Simulation summary

PdLi2H5 [Cmcm, #63] by r2SCAN meta-GGA -> cell volume 290.2 Å³, number of atoms in the cell 32, volume per atom 9.070 Å³
SnPbP2 [R3m, #160] by PBE+D3(BJ) -> cell volume (hexagonal axes) 366.0 Å³, number of atoms in the cell 12
MgCdZnTe3 [P63mc] by GGA-PBEsol -> cell volume (12 atoms) 381.5 Å³
Pb4P2IBr [P2/m, #10] by r2SCAN meta-GGA -> cell volume 246.7 Å³, number of formula units Z 1
zirconium diantimonide [P4/nmm, #129] by r2SCAN meta-GGA -> cell volume 147.6 Å³, number of atoms in the cell 6
InGa3Ge4O14 [R-3m] by r²SCAN+D3(BJ) -> cell volume (hexagonal axes, 66 atoms) 641.3 Å³
Ni3Sr4O9 [P321, #150] by r²SCAN+U -> cell volume 601.4 Å³, number of atoms in the cell 48
LuScOsAu [P4/nmm] by r2SCAN meta-GGA -> cell volume 149.5 Å³, number of atoms in the cell 8
Ag5Fe3Ga2S10 [Pm] by r2SCAN meta-GGA -> cell volume (20 atoms) 421.6 Å³, volume per atom 21.08 Å³
AlCu6Ni7Ge2 [Pmmm, #47] by r2SCAN meta-GGA -> cell volume 181.0 Å³, number of formula units Z 1
Mn2RuV [P4/mmm, #123] by PET-OMat-S (machine-learned potential) (remark: not the ground state) -> cell volume 52.03 Å³, number of formula units Z 1
CuCo3Au3In3 [P3m1] by PET-OMat-S (machine-learned potential) -> cell volume 174.3 Å³, number of formula units Z 1
Cs2GeCl3Br [Fmm2, #42] by HSE06 hybrid DFT -> cell volume 1009 Å³, number of formula units Z 4
chromium tetraphosphide [C2/c, #15] by PBE+D3 -> cell volume 288.2 Å³, number of formula units Z 4
SnHfO4 [I41/amd, #141] by r²SCAN+D3(BJ)-ATM -> cell volume (24 atoms) 310.2 Å³, volume per atom 12.93 Å³
AlIn3P4 [R3m, #160] by PET-OMAD-S (machine-learned potential) -> cell volume (hexagonal axes) 578.4 Å³, number of formula units Z 3
Sc8Rh [I4/mmm] by r2SCAN meta-GGA -> cell volume (Z = 2) 412.9 Å³
trigonal Bi2Ge2Te5 by r²SCAN+rVV10 -> cell volume (9 atoms) 279.4 Å³
HgCd2S3 [Imm2, #44] by r2SCAN meta-GGA -> cell volume 308.7 Å³, number of atoms in the cell 12
Pu [I4/mmm] by GGA-PBE -> cell volume 46.50 Å³, number of atoms in the cell 2
gadolinium nitride [P63/mmc, #194] by r2SCAN meta-GGA -> cell volume 185.9 Å³, number of atoms in the cell 12, volume per atom 15.49 Å³
In6S2Se3Te4 [Cm] by PET-OMat-S+D3(BJ) (machine-learned potential) -> cell volume (Z = 2) 882.4 Å³
NbCoRa2O6 [I4/mmm, #139] by r²SCAN+U -> cell volume 280.0 Å³, number of atoms in the cell 20
Pb2FePuO8 [Cmmm] by r²SCAN+U -> cell volume 320.6 Å³, number of atoms in the cell 24
ZrSc5C3 [Cm] by HSE06 hybrid DFT -> cell volume (Z = 2) 314.0 Å³
HgCu2GeTe2S2 [Fmm2, #42] by r2SCAN meta-GGA -> cell volume 772.5 Å³, number of atoms in the cell 32, volume per atom 24.14 Å³
CrOF [Pmn21, #31] by GGA-PBE -> cell volume (Z = 2) 64.50 Å³, volume per atom 10.75 Å³
Ga2PAs [R3m, #160] by GFN1-xTB (tight binding) -> cell volume (hexagonal axes, 24 atoms) 556.6 Å³, volume per atom 23.19 Å³
TiAlCS2 [Cmcm, #63] by GGA-PBEsol -> cell volume 392.8 Å³, number of atoms in the cell 20
aluminum phosphate [P2/c, #13] by CHGNet 0.3.0 (machine-learned potential) -> cell volume (12 atoms) 96.75 Å³
dicalcium cuprate [Immm, #71] by optB88-vdW -> cell volume 153.0 Å³, number of atoms in the cell 12
Al5Mn2 [P63/mmc, #194] by r2SCAN meta-GGA -> cell volume (28 atoms) 409.9 Å³